Simulation summary

compound	symmetry	case	functional	remark	result
HfNi$_{2}$Pd	P4/mmm, No. 123	-	r2SCAN	-	volume 13.7 Å³ per atom
Li2VCl6	R-3	-	r2SCAN+rVV10	-	largest atomic moment 0.96 μB; magnetisation 0.06 T; lead of parallel spins over the best other order 1 meV per magnetic atom
InCrTe$_{3}$	P2$_{1}$/m, No. 11	-	r2SCAN+rVV10	-	electrons per atom (filled shells, In 5s) 1.2; band centre from the Fermi level (filled shells, In 5s) -5.88 eV; electrons per atom (filled shells, In 5p) 1.7; electrons per atom (filled shells, Cr 3d) 4.8; band centre from the Fermi level (filled shells, Cr 3d) -2.23 eV; electrons per atom (filled shells, Te 5s) 1.8
alphaII-oxovanadium(V) phosphate	-	at 300 kelvin	r2SCAN+rVV10	-	median speed (heat carriers along the best direction) 3.0 km/s; median lifetime (heat carriers along the best direction) 9.0 ps
Cmcm YGe3(010) on Pnnm CrB4(101)	-	-	r2SCAN+rVV10	-	shortest distance across 2.13 Å
Sc$_{3}$Zn$_{2}$In$_{3}$	P$\bar{6}$2m, No. 189	-	r2SCAN	-	electrons per atom (filled shells, In 5p) 2.6; band centre from the Fermi level (filled shells, In 5p) -2.77 eV
ordered W$_{0.8125}$Mo$_{0.1875}$	Amm2, No. 38	-	r2SCAN	metallic, and in good metals electrons carry most of the heat	electronic thermal conductivity by Wiedemann Franz at 300 K 110 W/(m K); bulk over shear modulus 2.00; longitudinal sound speed 5.44 km/s; transverse sound speed 2.98 km/s; mean sound speed 3.32 km/s; Debye temperature 394 K; minimum lattice thermal conductivity 1.0 W/(m K)
C$_{18}$H$_{14}$O$_{2}$S$_{2}$	P$\bar{1}$, No. 2	-	r2SCAN+rVV10	-	quadrupole coupling size (S) 27.0 MHz; highest NQR line (S) 14.5 MHz